1. CaBN (#63): isotropic Eliashberg theory in PBEsol superconducting temperature by isotropic Eliashberg theory 0.4 K
2. LaAgSi2 (#63): isotropic Eliashberg theory in PBEsol superconducting temperature by isotropic Eliashberg theory 0.0 K